At the PBEsol level, Ba1 Bi1 Cu1 [I4_1md, tetragonal] shows a unit cell volume of 354.1 Å³ and a number of atoms in the cell of 12. At the PET-MAD-S 1.6 (machine-learned potential) level, Mg1 Sc2 Zn1 [Cmmm, orthorhombic] shows a unit cell volume of 166.3 Å³ and a number of formula units Z of 2. At the SCAN level, Co3 Fe4 Ni1 [Pmmm, orthorhombic] shows a cell volume of 89.90 Å³ and a number of atoms in the cell of 8. At the PET-MAD-S 1.6 (machine-learned potential) level, Hf3Zr3C2N4 [Amm2] shows a volume of the unit cell of 292.8 Å³, a number of formula units Z of 2 and a volume per atom of 12.20 Å³. According to PBEsol, Ru5PdGa6 [Immm] has a volume of the unit cell of 322.9 Å³ and a number of formula units Z of 2. According to r2SCAN, Ge3 Si2 Sn1 [Imm2, orthorhombic] has a cell volume (12 atoms) of 282.0 Å³. At the r2SCAN level, Hg6 S3 Se2 Te1 [P31m, trigonal] shows a cell volume V of 344.4 Å³ and a number of atoms in the cell of 12. At the r2SCAN level, Hf1 Zr1 [R-3m, rhombohedral] shows a unit cell volume (hexagonal axes) of 136.9 Å³ and a number of formula units Z of 3. At the PET-MAD-S 1.6 (machine-learned potential) level, La2 Se3 [P2_1/m, monoclinic] shows a cell volume V of 305.4 Å³, a number of atoms in the cell of 10 and a volume per atom of 30.54 Å³. At the PBEsol level, As3GaN4 [P-4m2] shows a volume of the conventional unit cell (8 atoms) of 109.0 Å³ and a volume per atom of 13.62 Å³. At the optPBE-vdW level, Ba1 Mo2 Se3 W1 [P2_1/m, monoclinic] shows a cell volume V (Z = 2) of 323.0 Å³. According to r2SCAN+U+rVV10, Au1 Br8 Cu2 [C2/m, monoclinic] has a unit cell volume (22 atoms) of 659.1 Å³ and a volume per atom of 29.96 Å³.